- RhI3 [C2/m]: r2SCAN+rVV10 bulk modulus B_0 22 GPa